{"compound": "Al5AgNi4", "space_group": "P4/mmm, #123", "method": "r²SCAN", "ΔE_hull [meV atom⁻¹]": 46, "atomization energy per atom [eV/atom]": 4.49, "density of states at the Fermi energy [per eV per atom]": 0.34, "Sommerfeld constant without mass enhancement [mJ/(mol K²)]": 8.0, "crystal density [g/cm3]": 6.29}
{"compound": "Sc8C3Se2", "space_group": "C2/m", "method": "r²SCAN", "ΔE_hull [meV atom⁻¹]": 52, "atomization energy per atom [eV/atom]": 5.57, "density of states at the Fermi energy [per eV per atom]": 0.65, "Sommerfeld constant without mass enhancement [mJ/(mol K²)]": 19.8, "crystal density [g/cm3]": 3.74}
{"compound": "Sc8P3Se4", "space_group": "C2/m, #12", "method": "r²SCAN", "ΔE_hull [meV atom⁻¹]": 64, "atomization energy per atom [eV/atom]": 5.17, "density of states at the Fermi energy [per eV per atom]": 0.45, "Sommerfeld constant without mass enhancement [mJ/(mol K²)]": 16.1, "crystal density [g/cm3]": 4.18}
{"compound": "Sn4Ru4Ca3", "space_group": "I-43m, #217", "method": "r²SCAN", "ΔE_hull [meV atom⁻¹]": 73, "atomization energy per atom [eV/atom]": 4.41, "density of states at the Fermi energy [per eV per atom]": 0.66, "Sommerfeld constant without mass enhancement [mJ/(mol K²)]": 17.2, "crystal density [g/cm3]": 6.51, "SOC-corrected formation energy [eV/atom]": -0.362}
{"compound": "MnH2Te2", "space_group": "C2/m, #12", "method": "r2SCAN+rVV10", "ΔE_hull [meV atom⁻¹]": 42, "atomization energy per atom [eV/atom]": 2.83, "density of states at the Fermi energy [per eV per atom]": 0.22, "Sommerfeld constant without mass enhancement [mJ/(mol K²)]": 2.65, "crystal density [g/cm3]": 4.54, "SOC-corrected formation energy [eV/atom]": -0.205}
{"compound": "Pd2MnMg", "space_group": "P4/mmm, #123", "method": "r²SCAN", "ΔE_hull [meV atom⁻¹]": 34, "atomization energy per atom [eV/atom]": 3.88, "density of states at the Fermi energy [per eV per atom]": 0.28, "Sommerfeld constant without mass enhancement [mJ/(mol K²)]": 2.64, "crystal density [g/cm3]": 7.92}
{"compound": "Sn3GeSe4", "space_group": "P2/c", "method": "r2SCAN+rVV10", "ΔE_hull [meV atom⁻¹]": 59, "atomization energy per atom [eV/atom]": 3.52, "density of states at the Fermi energy [per eV per atom]": 0.006, "Sommerfeld constant without mass enhancement [mJ/(mol K²)]": 0.112, "crystal density [g/cm3]": 5.91, "SOC-corrected formation energy [eV/atom]": -0.352}
{"compound": "Ga3La10Te3", "space_group": "P-62m, #189", "method": "r²SCAN", "ΔE_hull [meV atom⁻¹]": 78, "atomization energy per atom [eV/atom]": 4.32, "density of states at the Fermi energy [per eV per atom]": 0.83, "Sommerfeld constant without mass enhancement [mJ/(mol K²)]": 31.5, "crystal density [g/cm3]": 6.40, "SOC-corrected formation energy [eV/atom]": -0.903}
{"compound": "HfPdPtAl", "space_group": "F-43m", "method": "r²SCAN", "ΔE_hull [meV atom⁻¹]": 81, "atomization energy per atom [eV/atom]": 5.93, "density of states at the Fermi energy [per eV per atom]": 0.49, "Sommerfeld constant without mass enhancement [mJ/(mol K²)]": 4.64, "crystal density [g/cm3]": 12.86, "SOC-corrected formation energy [eV/atom]": -0.987}
{"compound": "Am2NpO6", "space_group": "P-3m1, #164", "method": "r²SCAN", "ΔE_hull [meV atom⁻¹]": 10, "atomization energy per atom [eV/atom]": 6.20, "density of states at the Fermi energy [per eV per atom]": 0.70, "Sommerfeld constant without mass enhancement [mJ/(mol K²)]": 14.85, "crystal density [g/cm3]": 11.57, "SOC-corrected formation energy [eV/atom]": -3.395}
{"compound": "Ga2Ir2La", "space_group": "P4/nmm, #129", "method": "r²SCAN", "ΔE_hull [meV atom⁻¹]": 0.0, "atomization energy per atom [eV/atom]": 5.59, "density of states at the Fermi energy [per eV per atom]": 0.41, "Sommerfeld constant without mass enhancement [mJ/(mol K²)]": 4.80, "crystal density [g/cm3]": 11.63, "SOC-corrected formation energy [eV/atom]": -0.807}
{"compound": "Pt2IrRuLa8", "space_group": "P2/m, #10", "method": "r²SCAN", "ΔE_hull [meV atom⁻¹]": 46, "atomization energy per atom [eV/atom]": 5.35, "density of states at the Fermi energy [per eV per atom]": 0.79, "Sommerfeld constant without mass enhancement [mJ/(mol K²)]": 22.3, "crystal density [g/cm3]": 7.51, "SOC-corrected formation energy [eV/atom]": -0.647}